Simulation summary

Q: What does r²SCAN+rVV10 give for amorphous Al24.3Ti7.1Hf6O62.6 (remark: a learned potential made the glass)?
A: The glass-limit thermal conductivity at room temperature from Cahill's formula is 1.3 W/m·K, the Cahill-Pohl lower limit to the thermal conductivity at high T is 1.6 W/m·K, the compressional wave velocity is 6.60 km s⁻¹ and the shear-wave velocity VS is 3.62 km s⁻¹.

Q: What does r²SCAN+rVV10 give for amorphous Si23Al7.4B5O64.6 (remark: a learned potential made the glass; the cells have voids)?
A: The glass-limit thermal conductivity at room temperature from Cahill's formula is 1.1 W/m·K, the Cahill-Pohl lower limit to the thermal conductivity at high T is 1.2 W/m·K, the compressional wave velocity is 5.94 km s⁻¹ and the shear-wave velocity VS is 3.48 km s⁻¹.

Q: What does r²SCAN+rVV10 give for amorphous indium-germanium-selenium-sulfur (14 at.% In, 22 at.% Ge, 6 at.% Se and 58 at.% S) (remark: a learned potential made the glass; its conductivities tend to be high)?
A: The glass-limit thermal conductivity at room temperature from Cahill's formula is 0.40 W/m·K, the Cahill-Pohl lower limit to the thermal conductivity at high T is 0.42 W/m·K, the compressional wave velocity is 3.11 km s⁻¹ and the shear-wave velocity VS is 1.73 km s⁻¹.

Task: estimate the r²SCAN+rVV10 result for amorphous Si24.1O62Sr13.9 (remark: a learned potential made the glass).
Answer: glass-limit thermal conductivity at room temperature from Cahill's formula 0.86 W/m·K, Cahill-Pohl lower limit to the thermal conductivity at high T 0.95 W/m·K, compressional wave velocity 4.82 km s⁻¹ and shear-wave velocity VS 2.70 km s⁻¹

Task: estimate the r²SCAN+rVV10 result for amorphous Si:H (58 at.% Si and 42 at.% H, ρ = 1.839 g/cm³) (remark: a learned potential made the glass).
Answer: glass-limit thermal conductivity at room temperature from Cahill's formula 0.99 W/m·K, Cahill-Pohl lower limit to the thermal conductivity at high T 1.1 W/m·K, compressional wave velocity 5.82 km s⁻¹ and shear-wave velocity VS 3.34 km s⁻¹

Task: estimate the r²SCAN+rVV10 result for amorphous Al17.5P10.7B7.5O64.3 (remark: a learned potential made the glass).
Answer: glass-limit thermal conductivity at room temperature from Cahill's formula 1.1 W/m·K, Cahill-Pohl lower limit to the thermal conductivity at high T 1.3 W/m·K, compressional wave velocity 5.72 km s⁻¹ and shear-wave velocity VS 3.32 km s⁻¹

Task: estimate the r²SCAN+rVV10 result for amorphous antimony-tellurium-selenium (32 at.% Sb, 50 at.% Te and 18 at.% Se) (remark: a learned potential made the glass; its conductivities tend to be high).
Answer: glass-limit thermal conductivity at room temperature from Cahill's formula 0.25 W/m·K, Cahill-Pohl lower limit to the thermal conductivity at high T 0.25 W/m·K, compressional wave velocity 2.28 km s⁻¹ and shear-wave velocity VS 1.22 km s⁻¹

Task: estimate the r²SCAN+rVV10 result for amorphous Zn78Sn22 oxide (remark: a learned potential made the glass).
Answer: glass-limit thermal conductivity at room temperature from Cahill's formula 0.97 W/m·K, Cahill-Pohl lower limit to the thermal conductivity at high T 1.1 W/m·K, compressional wave velocity 5.25 km s⁻¹ and shear-wave velocity VS 2.57 km s⁻¹